Computed values

Task: estimate the r²SCAN+SOC result for n-type carriers in Ga₃AsS₃ (space group Cm).
Answer: S at carrier concentration 1e+18 cm⁻³ and T = 900 K -507 uV/K, S at carrier concentration 1e+19 cm⁻³ and T = 900 K -318 uV/K and S at carrier concentration 1e+20 cm⁻³ and T = 900 K -164 uV/K

Task: estimate the DFT (r2SCAN) result for the Ir_Si defect in orthorhombic magnesium silicon nitride (space group Pna2₁) (substituted fraction x = 1/8).
Answer: calculated electronic gap between occupied and empty levels 0.675 eV

Task: estimate the r²SCAN+U+rVV10 result for Al₂TiCl₈ (space group C2/c).
Answer: electron effective mass along the b axis 19 m_0 and electron effective mass along the a axis 45 m_0

Task: estimate the r²SCAN+rVV10 with HSE06 band edges result for R3m MoS₂(0001)/C2/m Lu₂Si₂O₇(110).
Answer: valence band offset Ev(MoS₂) − Ev(Lu₂Si₂O₇) 2.47 eV and conduction band offset Ec(MoS₂) − Ec(Lu₂Si₂O₇) -2.84 eV

Task: estimate the r²SCAN with HSE06 band edges result for the V_Lu defect in LuBi(BO₃)₂ (space group R-3) (growth conditions most conducive to defect formation).
Answer: defect formation energy of the +1 charge state for EF at the valence band edge 5.38 eV and defect formation energy of the -3 charge state for EF at the valence band edge 8.24 eV

Q: What does r²SCAN+U+rVV10 give for Ge₂VF₈ (space group P-1)?
A: The C11 is 23.0 GPa, the C12 is 6.5 GPa, the C13 is 3.8 GPa, the C22 is 61.2 GPa, the C23 is 18.2 GPa and the C33 is 40.5 GPa.

Q: What does r²SCAN+U give for plutonium(III) orthophosphate (PuPO₄) (space group P2₁/c)?
A: The energy above hull (E_hull) is 0.0 meV/atom and the crystallographic density Dx is 7.59 g cm⁻³.
Measurements on PuPO4 (P21/c) find a density of 7.55 g/cm³ (monoclinic).

Task: estimate the DFT (r2SCAN) result for Mo₃CrRh₄ (space group I4/mmm).
Answer: avg. Bader vol. (Mo) 13.5 Å^3, avg. Bader vol. (Cr) 10.2 Å^3 and avg. Bader vol. (Rh) 15.7 Å^3

Q: What does DFT-PBEsol give for Lu₃CuO₆ (space group P-1) (uniaxially strained by +3% along [100], zero transverse strain)?
A: The lowest Γ-point phonon frequency excluding acoustic modes (imaginary reported as negative) is 71.49 cm^-1.

Task: estimate the r²SCAN+rVV10 result for the (100) facet of NbMn₂ (space group Fd-3m).
Answer: surface energy σ 2.84 J/m^2

Q: What does DFT (r2SCAN) give for Nb₄SiBi₂ (space group I4/mcm)?
A: The unscreened free-carrier plasma energy ħω_p is 3.12 eV, the unscreened plasma energy (minimum over polarisation directions) is 2.57 eV, the lowest-energy plasmon is 19.06 eV, the solar absorptance αs (opaque) is 46 %, the fraction of daylight transmitted by a 10-nm-thick film is 20 % and the hyperbolic bandwidth is 0.00 eV.

Task: estimate the PBE0 result for S on N's site next to a vacancy of N in BN (space group F-43m) (remark: S_N–v_N(0) can rearrange into a lower defect; S_N–v_N can rearrange into a lower defect; v_N can rearrange into a lower defect).
Answer: pair binding energy (S_N[+1] + V_N[-1] -> (S_N-V_N)[0], energy cost of separating the pair) 2.29 eV

Task: estimate the hybrid DFT (HSE06) result for Ag2Zn (space group I4/mmm) (+2.4% biaxial strain in the (100) plane).
Answer: lowest Γ-point phonon frequency excluding acoustic modes (imaginary reported as negative) 76.73 cm^-1

Q: What does DFT (r2SCAN) give for Rh₂AgZn₃ (space group P4/mmm)?
A: The L* is 80, the a* is -1, the CIE 1976 b* coordinate is 5 and the chroma C* is 5.

Q: What does hybrid DFT (HSE06) give for Hf2ZrMoSe8 (space group C2/m) (remark: not the ground state)?
A: The calculated bandgap energy is 0.00 eV.

Q: What does hybrid DFT (HSE06) give for V₃AuN (space group P4/mmm) (constrained to the Mn₃AuN lattice)?
A: The calculated bandgap energy is 0.00 eV.

Q: What does r²SCAN+rVV10 give for stannic fluoride (SnF₄) (space group Cmmm)?
A: The modulus of rigidity is 27.4 GPa, the E-modulus is 67.2 GPa, the Poisson coefficient is 0.22, the crystallographic density Dx is 5.13 g cm⁻³, the bulk modulus (K) is 27.4 GPa and the universal anisotropy index (5G_V/GR + KV/KR − 6) is 3.3.
Experiment gives SnF4 (tetragonal, I4/mmm) a density of 4.78 g/cm³ (298 K).

Task: estimate the r²SCAN+rVV10 result for a film of R-3m NiCl₂(0001) on R-3 CrCl₃(0001).
Answer: interfacial work of separation 0.234 J/m^2, shortest interfacial contact distance 3.57 Å and interface dipole potential step ΔV -0.0141 eV

Q: What does r²SCAN+rVV10 give for TiSbSe₃ (space group Pnma)?
A: The absolute value of the spin moment μS at the Ti site (SOC included) is 0.77 μ_B and the total spin moment (SOC included) is 1.00 μB per formula unit.

Q: What does DFT (r2SCAN) give for Lu₃Ru₂Al (space group P4/mmm) (under biaxial strain of -3.6% in the (001) plane, other dimensions fixed)?
A: The mean distance to the closest neighbouring atom is 2.824 Å, the shortest Ru–neighbor distance in the first coordination shell is 2.779 Å and the d_max from Ru to its first coordination shell is 2.851 Å.

Task: estimate the DFT (r2SCAN) result for YIr₂PdB (space group P4/mmm).
Answer: real part of the relative permittivity at 633 nm 12 and dielectric loss factor ε″ at 633 nm wavelength 22

Task: estimate the r²SCAN+rVV10 result for C8H7N3O (space group P21/c).
Answer: ΔHf -0.08 eV per atom

Task: estimate the DFT (r2SCAN) result for SrCo₂In₅ (space group Immm).
Answer: bulk modulus B 57 GPa

Task: estimate the r²SCAN+U result for Sr₃Ti₅O₁₂ (space group Ia-3d).
Answer: calculated bandgap energy 1.47 eV